First-principles data

Q: What does r2SCAN with spin–orbit coupling give for ZrRh₃B (space group Pm3̄m, #221) (remark: The undoped crystal's own electrons and holes change the coefficient by 10 μV/K or more up to 10²⁰ per cm³ at 300 K, up to 10²⁰ at 600 K and up to 10²¹ at 900 K, and the second set's often at heavier doping and lower temperature too. Those values, of which some even have their sign reversed, hang on the overlap, and on giving electrons and holes the same relaxation time. r2SCAN can close a real gap. HSE06 gives these bands no gap)?
A: The Seebeck coefficient S (undoped, DOS scattering, 300 K) is 2 uV/K, the Seebeck coefficient S (undoped, DOS scattering, 600 K) is 1 uV/K and the Seebeck coefficient S (undoped, DOS scattering, 900 K) is -5 uV/K.

Task: estimate the r2SCAN with spin–orbit coupling result for HgBeTe₂ (space group Cm, #8) (remark: The undoped crystal's own electrons and holes change the coefficient by 10 μV/K or more up to 10¹⁸ per cm³ at 900 K, and the second set's often at heavier doping and lower temperature too. Those values hang on the gap, and on giving electrons and holes the same relaxation time. r2SCAN usually makes a gap too narrow. HSE06 gives these bands a gap of 1.37 eV).
Answer: Seebeck coefficient S (undoped, DOS scattering, 600 K) 328 uV/K and Seebeck coefficient S (undoped, DOS scattering, 900 K) 238 uV/K

Task: estimate the r2SCAN with spin–orbit coupling result for Cu2HfSeS2 (space group C2/m) (remark: The undoped crystal's own electrons and holes change the coefficient by 10 μV/K or more up to 10¹⁹ per cm³ at 900 K, and the second set's often at heavier doping and lower temperature too. Those values hang on the gap, and on giving electrons and holes the same relaxation time. r2SCAN usually makes a gap too narrow).
Answer: Seebeck coefficient S (undoped, DOS scattering, 600 K) -212 uV/K and Seebeck coefficient S (undoped, DOS scattering, 900 K) -302 uV/K

Task: estimate the HSE06 with spin–orbit coupling result for Bi₂O₂Te (space group I4/mmm, #139).
Answer: Seebeck coefficient S (undoped, DOS scattering, 300 K) -136 uV/K, Seebeck coefficient S (undoped, DOS scattering, 600 K) -101 uV/K and Seebeck coefficient S (undoped, DOS scattering, 900 K) -84 uV/K

Task: estimate the r2SCAN with spin–orbit coupling result for MgCd2Te3 (space group Cc).
Answer: Seebeck coefficient S (undoped, DOS scattering, 900 K) -876 uV/K

Task: estimate the r2SCAN with spin–orbit coupling result for AgBiZnO₄ (space group Imma, #74) (remark: The undoped crystal's own electrons and holes change the coefficient by 10 μV/K or more up to 10²¹ per cm³ at 300 K, up to 10²¹ at 600 K and up to 10²¹ at 900 K, and the second set's often at heavier doping and lower temperature too. Those values, of which some even have their sign reversed, hang on the overlap, and on giving electrons and holes the same relaxation time. r2SCAN can close a real gap. HSE06 gives these bands a gap of 0.37 eV; The holes are so heavy that they may hop rather than move in bands, which the calculation assumes).
Answer: Seebeck coefficient S (undoped, DOS scattering, 300 K) -71 uV/K, Seebeck coefficient S (undoped, DOS scattering, 600 K) -69 uV/K and Seebeck coefficient S (undoped, DOS scattering, 900 K) -65 uV/K

Q: What does r2SCAN with spin–orbit coupling give for LaCuOSe (space group P4/nmm)?
A: The Seebeck coefficient S (undoped, DOS scattering, 900 K) is -756 uV/K.

Q: What does r2SCAN with spin–orbit coupling give for Ba3Al2P4 (space group C2/c)?
A: The Seebeck coefficient S (undoped, DOS scattering, 900 K) is 31 uV/K.

Q: What does HSE06 with spin–orbit coupling give for CdZnGe₂As₄ (space group I4̄, #82)?
A: The Seebeck coefficient S (undoped, DOS scattering, 600 K) is -563 uV/K and the Seebeck coefficient S (undoped, DOS scattering, 900 K) is -363 uV/K.

Q: What does r2SCAN with spin–orbit coupling give for SrCaGaGeN (space group P2₁/m, #11) (remark: The undoped crystal's own electrons and holes change the coefficient by 10 μV/K or more up to 10¹⁸ per cm³ at 300 K, up to 10¹⁹ at 600 K and up to 10²⁰ at 900 K, and the second set's often at heavier doping and lower temperature too. Those values hang on the gap, and on giving electrons and holes the same relaxation time. r2SCAN usually makes a gap too narrow. HSE06 gives these bands a gap of 0.49 eV)?
A: The Seebeck coefficient S (undoped, DOS scattering, 300 K) is 350 uV/K, the Seebeck coefficient S (undoped, DOS scattering, 600 K) is 206 uV/K and the Seebeck coefficient S (undoped, DOS scattering, 900 K) is 163 uV/K.

Q: What does r2SCAN with spin–orbit coupling give for Sr₃Ga₂O₆ (space group I4/mmm, #139)?
A: The Seebeck coefficient S (undoped, DOS scattering, 900 K) is -961 uV/K.

Q: What does r2SCAN with spin–orbit coupling give for RbZn₄P₃ (space group P4/mmm, #123) (remark: The undoped crystal's own electrons and holes change the coefficient by 10 μV/K or more up to 10¹⁹ per cm³ at 600 K and up to 10²⁰ at 900 K, and the second set's often at heavier doping and lower temperature too. Those values, of which some even have their sign reversed, hang on the gap, and on giving electrons and holes the same relaxation time. r2SCAN usually makes a gap too narrow. HSE06 gives these bands a gap of 0.96 eV)?
A: The Seebeck coefficient S (undoped, DOS scattering, 300 K) is -787 uV/K, the Seebeck coefficient S (undoped, DOS scattering, 600 K) is -436 uV/K and the Seebeck coefficient S (undoped, DOS scattering, 900 K) is -306 uV/K.